Computed values

We ran r2SCAN on a neutral Ir vacancy (V_{Ir}) in IrGe (space group Pnma, no. 62) (Ir-rich chemical potentials) and found that its E_f is 0.7 eV.

When the hexagonal Co(0001)/rhombohedral Sb2TeSe2(0001) interface is calculated with r2SCAN+rVV10 (remark: this method failed a lab check: work of separation), the work of separation per unit area is 1.20 J m-2.

We ran r2SCAN with HSE06 band edges on Ho replacing Sc (Ho_{Sc}) in B-type scandium(III) oxide (space group C2/m, no. 12) (4i site, fractional coordinates 0.14, 0, 0.49, growth regime where this defect forms most readily) and found that its energy of formation for net charge 0 with the electron chemical potential at the VBM is 0.27 eV.

We ran r2SCAN on Mg4PdAg2 (space group R-3m) and found that its d_NN(Mg–Ag) is 2.74 Å and its d_NN(Mg–Pd) is 2.81 Å.